Calculated properties

| compound | space group | case | functional | remark | result |
|---|---|---|---|---|---|
| C20H16Cu2N4O21V8 | P-1 | - | r2SCAN+rVV10 | - | calculated E$_{gap}$ 0.27 eV |
| Cl8 H1 Pu2 | P$\bar{1}$ | - | r2SCAN+rVV10 | - | convex hull distance ΔE$_{hull}$ 24 meV/atom; crystal binding energy relative to isolated atoms 3.82 eV/atom; D$_{calc}$ 4.67 g/cm³; formation energy E$_{f}$ calculated with spin–orbit coupling (SOC) -1.984 eV/atom |
| C8H15N3S | P-1 | - | r2SCAN+rVV10 | - | formation energy per atom -0.12 eV/atom |
| La7PN5 | Cmcm | - | DFT-r2SCAN | - | bulk modulus B$_{0}$ 98 GPa |
| C1 Ge32 Ta32 | R3 | without spin polarization | DFT-r2SCAN | - | calculated E$_{gap}$ 0.00 eV |
| Pd5Cu2Al | Pbam | - | DFT-r2SCAN | - | EFG V$_{zz}$ (Cu) -0.79 ×10²¹ V/m²; Cu quadrupolar asymmetry parameter η$_{Q}$ 0.97; magnitude of e²qQ/h at the Cu site 4.21 MHz; max. NQR freq. (Cu) 2.41 MHz; EFG V$_{zz}$ (Al) 1.27 ×10²¹ V/m²; Al quadrupolar asymmetry parameter η$_{Q}$ 0.51 |
| PaOSCl | R3m | - | r2SCAN shifted to the HSE06 gap + spin-orbit coupling | - | real part of the refractive index at 589 nm with the electric field perpendicular to c 2.81; RI at 589 nm (along c) 2.44 |
| C$_{16}$H$_{14}$BrNO$_{2}$ | P2$_{1}$ | - | r2SCAN+rVV10 | - | C 2p electron count per atom (filled states) 2.8; occupied C 2p band center relative to the valence band maximum -4.48 eV; H 1s electron count per atom (filled states) 0.7; occupied H 1s band center relative to the valence band maximum -5.09 eV; O 2p electron count per atom (filled states) 4.5; occupied O 2p band center relative to the valence band maximum -4.09 eV |
| Bi1 Sc4 Se3 | Pmmm | - | WC | - | density of electronic states g(E) within roughly 0.2 eV on either side of the Fermi level 0.583 states/eV per atom |
| Fe3 Mn1 Si8 | P4/mmm | - | DFT-r2SCAN | - | Mn 3d electron count per atom (filled states) 6.3; normalized first moment of the occupied Mn 3d projected density of states about E$_{F}$ -2.39 eV; Fe 3d electron count per atom (filled states) 7.2; normalized first moment of the occupied Fe 3d projected density of states about E$_{F}$ -2.66 eV; Si 3p electron count per atom (filled states) 2.8; normalized first moment of the occupied Si 3p projected density of states about E$_{F}$ -5.25 eV |
| PtAu3 | C2/m | - | DFT-r2SCAN | - | real part of the dielectric function at 633 nm -8.8; ε$_{2}$ at 633 nm 16 |
| P1 Pd8 Zn2 | P4/mmm | - | DFT-r2SCAN | - | volume-normalized absorption cross section of a small nanosphere in water (400–700 nm) 16 μm²/μm³; volume-normalized absorption cross section of a small nanosphere in water (700–1350 nm) 4.7 μm²/μm³ |
| Ag3 As2 O8 Sc1 | C2/m | - | r2SCAN + spin-orbit coupling | The undoped crystal's own electrons and holes change the coefficient by 10 μV/K or more up to 10¹⁸ per cm³ at 900 K, and the second set's often at heavier doping and lower temperature too. Those values hang on the gap, and on giving electrons and holes the same relaxation time. r2SCAN usually makes a gap too narrow. HSE06 gives these bands a gap of 2.61 eV; The holes are so heavy that they may hop rather than move in bands, which the calculation assumes | intrinsic S(900 K) along the σ$_{max}$ axis -678 μV/K; Seebeck coefficient α without doping (second most conductive axis, T = 900 K) -776 μV/K; 900 K undoped thermopower along the axis of third-highest σ -755 μV/K |
| Bi2 La4 P1 S1 | Imma | - | r2SCAN+rVV10 | - | EFG V$_{zz}$ (P) 0.69 ×10²¹ V/m²; P quadrupolar asymmetry parameter η$_{Q}$ 0.20; EFG V$_{zz}$ (S) 1.14 ×10²¹ V/m²; S quadrupolar asymmetry parameter η$_{Q}$ 0.14; magnitude of e²qQ/h at the S site 1.90 MHz; max. NQR freq. (S) 0.955 MHz |
| Pm-3m YB6(111) on P63mc ZnO(11-20) | - | - | r2SCAN+rVV10 with HSE06 band edges | this method failed a lab check: a barrier's change between two metals on one substrate | φ$_{Bn}$ -0.0568 eV; φ$_{Bp}$ 2.58 eV |
| α-Al$_{2}$O$_{3}$ | - | - | DFT-r2SCAN | - | magnitude of e²qQ/h at the O site 2.39 MHz; max. NQR freq. (O) 0.686 MHz |
| As1 B3 P1 Sb1 | Cm | - | PET-OMAD-S (machine-learned potential) | - | lowest ω$_{opt}$(Γ) (< 0 if imaginary) 138.0 cm-1; average lattice thermal conductivity at 300 K 137.9 W/(m K); average lattice thermal conductivity of the isotopically pure crystal at 300 K 154.1 W/(m K) |
| BaCaCoF6 | P-31c | - | r2SCAN+U | - | ⟨q$_{Bader}$⟩(Ba) 1.76 e; ⟨q$_{Bader}$⟩(Ca) 1.67 e; ⟨q$_{Bader}$⟩(Co) 1.54 e; ⟨q$_{Bader}$⟩(F) -0.83 e |
| Al1 H1 K1 P1 | P6$_{3}$mc | - | r2SCAN shifted to the HSE06 gap | - | lowest photon energy with direct absorption coefficient α$_{dir}$ ≥ 1 μm⁻¹ 3.70 eV; calculated excess of the optical onset over the energy gap 0.60 eV; lowest photon energy with direct absorption coefficient α$_{dir}$ ≥ 10 μm⁻¹ 4.25 eV; α$_{dir}$(589 nm) 0.00 per μm; maximum theoretical PV efficiency for a 0.5-micrometer-thick absorber (direct absorption only) 0.4 % |
| LiNbO3-type LiUO$_{3}$ | - | - | r2SCAN+U | - | maximum integrated spin magnetization within an atomic sphere 0.93 μ_B; avg. spin splitting (VBM − 1 eV to VBM) 0.000 eV; mean spin-splitting energy over the first 1 eV of the unoccupied bands 0.019 eV; energy change from the most favourable altermagnetic order to the most favourable competing order 2.6 meV per magnetic atom |
| Bi1 Cu2 O2 Se2 Y1 | Cmm2 | pressure: 10 GPa | MACE-MPA-0 (machine-learned potential) | - | atomic volume 15.7 Å³/atom |
| Rb2Al2O(OH)6 | Aea2 | - | DFT-r2SCAN | - | conduction-band effective mass along b 0.46 m0; electron m* (∥ a) 0.47 m0; electron effective mass along c 0.47 m0 |
| Cr1 Na2 O4 | Cmcm | - | r2SCAN + spin-orbit coupling | - | magnitude of the valence-band spin splitting 0.00 meV; spin-splitting parameter α of the valence band 0.00 eV Å; conduction band spin-splitting energy 0.00 meV; conduction band spin splitting parameter α$_{c}$ 0.00 eV Å |
| Na5 Nd1 O16 W4 | I4$_{1}$/a | - | DFT-r2SCAN | - | ratio of bulk modulus to shear modulus 2.44; longitudinal elastic wave velocity (v$_{l}$) 3.89 km/s; transverse sound velocity 2.01 km/s; Debye velocity 2.25 km/s; θ$_{Debye}$ 273 K; minimum lattice thermal conductivity 0.73 W/(m K) |